Computed values

When the (001) surface of AgB4O6F [C2] (ending in O over BO, from the bulk band edges) is calculated with DFT-HSE06, the surface electron affinity is 1.85 eV.

When amorphous Si76B24 oxynitride with 50% N is calculated with r2SCAN+rVV10 (remark: a learned potential made the glass), the harmonic heat capacity (500 K) is 1.01 J/(g K) and the harmonic heat capacity (600 K) is 1.09 J/(g K).

When Li2Np3PuS6 [C2/m, #12] is calculated with DFT-r2SCAN, the magnetisation is 0.81 T and the spin polarisation at Fermi level is 42 %.

We ran DFT-r2SCAN on the Fe7Ir (101) surface [P4/mmm, #123] (outermost layer half a layer of Fe, subsurface 2 Fe and FeIr) and found that its moment within spheres of topmost atoms (Fe) is 3.03 μB and its moment within spheres of topmost atoms (Ir) is 0.72 μB.

When U6O11 [Cm, #8] is calculated with r2SCAN+U, the net spin moment (with spin-orbit coupling) is 13.39 μB per formula unit.

We ran r2SCAN+rVV10 on zirconium titanium oxide glass (Ti/(Zr+Ti) = 0.23) (remark: a learned potential made the glass) and found that its density is 5.29 g/cm³.

We ran DFT-r2SCAN on Cu3InTiS4 [P2_1/m, #11] and found that its distance to the next valence band is 0.03 eV.

When free carriers (electrons) in P2S7 [P-1, #2] is calculated with r2SCAN+SOC, the highest power factor over relaxation time (300 K) is 5.4 ×10¹⁰ W/(m K² s), the highest power factor over relaxation time (600 K) is 14 ×10¹⁰ W/(m K² s) and the highest power factor over relaxation time (900 K) is 20 ×10¹⁰ W/(m K² s).

We ran DFT-PBEsol on Sn5C3Ge2 [P3m1, #156] and found that its lattice constant a is 3.803 Å, its lattice constant c is 16.29 Å, its density is 6.306 g/cm³, its mean distance to the nearest neighbour is 2.282 Å, its shortest distance from Sn to its first shell of neighbours is 2.191 Å and its longest distance from Sn to its first shell of neighbours is 2.287 Å.

We ran DFT (LDA) on Rb4HClBr2 [P2/m, #10] (remark: doubtful) and found that its electron effective mass is 1.37 m_e.

We ran DFT-PBEsol on Cu5Zn4Ga [P4/mmm, #123] and found that its formation energy is -0.09 eV/atom.

We ran vdW-DF2 on Ga2PbBr6 [R3, #146] and found that its formation energy is -1.08 eV/atom.

When spinel cadmium indium oxide is calculated with DFT-r2SCAN, the electron density of states mass is 0.20 m_e, the effective density of conduction states at 300 K is 2.3e+18 per cm³, the distance to the next conduction band is 4.14 eV, the hole mass is 5.4 m_e, the hole density of states mass is 27 m_e and the effective density of valence states at 300 K is 3.5e+21 per cm³.

We ran DFT-r2SCAN on YAgAuZn [F-43m, #216] and found that its plasma frequency is 5.75 eV, its rms Fermi velocity is 6.26 ×10⁵ m/s and its resistivity times mean free path is 10.1 ×10⁻¹⁶ Ω m².

We ran DFT-r2SCAN on K6RhF12 [P-1, #2] and found that its other spins edge below the valence band top is 0.27 eV and its other spins edge above the conduction band bottom is 2.26 eV.

When C11H21N2O5P [P21] is calculated with r2SCAN+rVV10, the electron effective mass is 7.80 m_e.